hybrid DFT (HSE06) predicts that cadmium orthoarsenate [P-1] has a calculated minimum direct band gap of 3.44 eV and a calculated SOC-corrected band gap of 3.32 eV.
HSE06 with spin–orbit coupling gives PdS2 [C2/m] a S_undoped(600 K) of -144 μV K⁻¹ and a S_undoped(900 K) of -118 μV K⁻¹.
r²SCAN+U gives RbK2MoO4 [Fmm2] a volume per atom of 19.5 Å^3/atom.
DFT (r2SCAN) predicts that AcPdRuO6 [P-31c] has an average electron effective mass of 19.00 m_0.